Computed values

layered monoclinic GeSe₂, native Ge interstitial / r2SCAN+rVV10 with HSE06 band edges (remark: further charges may be stable) / zero phonon line (hole capture at charge +1): 1.23 eV / relaxation energy (hole capture at charge +1): 0.40 eV / mean phonon energy (hole capture at charge +1): 18 meV / classical barrier to nonradiative capture (hole capture at charge +1): 0.43 eV / emission peak if radiative (hole capture at charge +1): 0.83 eV / emission width at 300 K (hole capture at charge +1): 0.35 eV
NaErO₂ [C2/c], N at the O position, 8f site, fractional coordinates 0.23, 0.31, 0.71 / r2SCAN with HSE06 band edges / zero phonon line (electron capture at charge 0): 3.38 eV / relaxation energy (electron capture at charge 0): 1.16 eV / mean phonon energy (electron capture at charge 0): 46 meV / lower bound on the Huang Rhys factor (electron capture at charge 0): 25.4 / classical barrier to nonradiative capture (electron capture at charge 0): 1.06 eV / emission peak if radiative (electron capture at charge 0): 2.22 eV